Simulation summary

* BaAgMnCl₆ (space group P-31c): r²SCAN+U+rVV10 EFG tensor eigenvalue V_zz for Ag 0.12 ×10²¹ V/m², (V_xx − V_yy)/V_zz at the Ag site 0.00, EFG tensor eigenvalue V_zz for Ba 7.36 ×10²¹ V/m², (V_xx − V_yy)/V_zz at the Ba site 0.00, absolute value of the nuclear quadrupole coupling constant of barium 42.0 MHz, highest NQR transition frequency for Ba 21.0 MHz
* Ga3BN3P (space group Cm), at 6 GPa: DFT-HSE06 (remark: doubtful) theoretical lowest direct bandgap 0.650 eV
* V5AlC2 (space group Immm): DFT-r2SCAN K_0 224 GPa
* NaHAt (space group P-1): r²SCAN+rVV10 E_hull 52 meV atom⁻¹, D_calc 4.37 g/cm³, formation enthalpy with spin-orbit coupling -0.713 eV/atom
* titanite (calcium titanosilicate) (space group C2/c), silicon monovacancy (V_Si), in the growth environment that most promotes this defect: r²SCAN with HSE06 band edges (remark: further charges may be stable) charge-state -2 formation energy (E_F at the VB maximum) 9.45 eV, charge-state -3 formation energy (E_F at the VB maximum) 11.81 eV, charge-state -4 formation energy (E_F at the VB maximum) 13.78 eV
* K₅AuO₂Te (space group P4/mmm): r²SCAN + SOC energy separation of the spin-split valence bands 0.00 meV, linear-in-k valence-band spin-splitting parameter 0.00 eV Å, spin splitting of the conduction band 0.00 meV, conduction-band spin-splitting constant α 0.00 eV Å
* K₂SrIn₇(001) (space group Cmcm), outermost layer K, subsurface In: DFT-r2SCAN mean in-plane tensile surface stress 0.2 N/m
* KBi(IO3)3(OH) (space group P-1): r²SCAN shifted to the HSE06 gap index of refraction at 34° to the a-axis for a wavelength of 589 nm 1.98, n (λ = 589 nm, E at 30° to c) 2.09, real part of the refractive index at 589 nm with the electric field 14° off the b axis 2.15